Calculated properties

MoO3 (R3c) by r2SCAN+rVV10 => total spin moment per formula unit 0.00 μB
L12 Ni3Pt (Pm-3m) by TPSS => magnetic moment per formula unit 2.54 μB
CaCuP₂O₇ (P2₁/c) by HSE06+D3 (remark: in its own antiferromagnetic order) => net magnetic moment per f.u. 0.00 μ_B
Ti₂CoVSi₂ (R3m) by DFT (PBEsol) (remark: another spin order may be lower) => total magnetic moment per formula unit 1.39 μB
MnPd7 (Fm-3m) by DFT (r2SCAN) => net magnetic moment 6.43 μB per formula unit
CsRbPdTeO₅ (P2₁/m) by DFT (r2SCAN) => magnetic moment 0.00 μB per formula unit
Ti₂RhPdAl₂ (P6̄m2) by DFT (r2SCAN) => total magnetic moment 0.00 μB per formula unit
MoSn4S10 (C2/m) by HISS (remark: another spin order may be lower) => magnetic moment 2.00 μB per formula unit
CeTc₄P₂ (P4₂/mnm) by DFT (r2SCAN) (remark: the magnetic order is undecided) => magnetic moment 0.00 μB/formula unit
TlSbO₃ (P3̄1m) by r2SCAN+rVV10 => magnetic moment per formula unit 0.00 μB
NaCd(SCN)₃ (P6₃/m) by DFT (r2SCAN) => magnetic moment 0.00 μB/formula unit
Sr₄RhTi₃O₁₂ (C2/m) by DFT (r2SCAN) => total spin moment 1.0 μB/formula unit
Na₄Li₁₁Sr₈CuSi₈O₃₂ (I4̄) by DFT (r2SCAN) => total magnetic moment per formula unit 0.00 μB
RbLi₃Br₄ (I4̄2m) by DFT (r2SCAN) => magnetic moment 0.00 μB per formula unit
Sr2Y3Te6 (C2/m) by r2SCAN+rVV10 => total spin moment 0.00 μB per formula unit
Sr3CaHgSi (P21/m) by DFT (r2SCAN) => net moment per formula unit 0.00 μB
Mn₆Ge₂P (P6̄2m) by DFT (PBEsol) (remark: doubtful: it relaxed to a cell whose proportions differ from the given one's by over 8%) => magnetic moment per formula unit 9.27 μB
NpF₃ (P6₃/m) by HSEsol (remark: another spin order may be lower) => total magnetic moment per formula unit 4.0 μB
Ba₂SrHg₂ (P4/mbm) by r2SCAN+rVV10 => magnetic moment 0.74 μB per formula unit
Ca6Tl5F2 (I4/mmm) by r2SCAN+rVV10 => net magnetic moment 0.00 μB per formula unit
Cs3SnCl (P63/mmc) by DFT (PBE) => total magnetic moment per formula unit 2.0 μB
KCoIO6 (Ama2) by r2SCAN+U (remark: the magnetic order is undecided) => net magnetic moment per f.u. 1.00 μ_B
AlTi₂V₂N₃ (P6₃/mmc) by DFT (r2SCAN) => magnetic moment per formula unit 0.00 μB
HfZr₂CdB₄ (P6̄m2) by DFT (r2SCAN) => magnetic moment 0.00 μB/formula unit
KSbSe₂S (P2₁) by r2SCAN+rVV10 => net magnetic moment per f.u. 0.00 μ_B
BaPd5Si2 (Immm) by DFT (r2SCAN) => total spin moment per formula unit 0.00 μB
NiVO₄ (P2/c) by r2SCAN-L (remark: another spin order may be lower) => total magnetic moment 1.00 μB per formula unit
Ca₃TbAlTi₃O₁₂ (Ia3̄) by B3LYP (remark: 4f moments left out) => net moment per formula unit 0.00 μB
IrRhCoAl₃ (P4mm) by PBEsol+SOC => net magnetic moment 0.24 μB/formula unit
B1 CaPo by DFT (r2SCAN) => total magnetic moment 0.00 μB/formula unit
Ba4BiAsO (I4mm) by r2SCAN+rVV10 => magnetic moment 0.00 μB per formula unit
AlTi₃Sn₇SbO₁₆ (C2/m) by DFT (r2SCAN) => net magnetic moment 0.00 μB/formula unit